Simulation summary

We ran r²SCAN on Si→Ga substitution at the TiSi(001)/Si(111) junction interface (at a coverage of 1.95 × 10¹⁴ atoms cm⁻²) (remark: an idealized interface; this method failed its lab check) and found that its shift of the electron barrier (doped less clean) is 0.37 eV.